With r2SCAN+rVV10, we obtain for Cu2IO6 [C2/c] a unit cell volume of 381.6 Å³, a number of formula units Z of 4 and a volume per atom of 10.60 Å³. Calculations on HfTe [P-6m2] with DFT-LDA yield a volume of the unit cell of 44.45 Å³ and a number of atoms in the cell of 2. Calculations on Ga4PN3 [Cm] with DFT-LDA yield a cell volume (Z = 2) of 214.2 Å³. With DFT (r2SCAN), we obtain for gamma-VH2 [Fm-3m] a cell volume of 73.41 Å³, a number of formula units Z of 4 and a volume per atom of 6.117 Å³. With DFT (r2SCAN), we obtain for LiZnGaAs2 [P-4m2] a unit cell volume of 96.95 Å³, a number of atoms in the cell of 5 and a volume per atom of 19.39 Å³. With MACE-MPA-0 (machine-learned potential), we obtain for PdAg4Zn5 intermetallic [P4/mmm] a cell volume (Z = 1) of 157.8 Å³. With DFT (r2SCAN), we obtain for ZrPdZnIn intermetallic [Imm2] a cell volume V of 142.1 Å³ and a number of formula units Z of 2. With DFT (PBE), we obtain for Co3Cu intermetallic [I4/mmm] a unit cell volume (Z = 2) of 89.35 Å³. Calculations on Cd3Zn2SeTe4 [Imm2] with DFT (r2SCAN) yield a conventional cell volume (20 atoms) of 623.0 Å³. Calculations on Cs2RuF6 (cesium ruthenium fluoride) [P-3m1] with DFT (r2SCAN) yield a cell volume V (Z = 1) of 167.5 Å³. Calculations on Sr2SnRuO6 (strontium tin ruthenium oxide) [I4/m] with DFT (PBE) yield a unit-cell volume of 264.0 Å³, a number of atoms in the cell of 20 and a volume per atom of 13.20 Å³. Calculations on Sb6Se2Te7 [Cm] with rVV10 yield a cell volume (30 atoms) of 985.2 Å³.